First-principles data

Compound  Space group  Theory  Result
L10 TiIr  -  r2SCAN-L  volume of the unit cell 30.09 Å³; number of formula units Z 1
PbSiO3  Pm-3m  PET-OMat-S (machine-learned potential)  volume of the unit cell (5 atoms) 52.56 Å³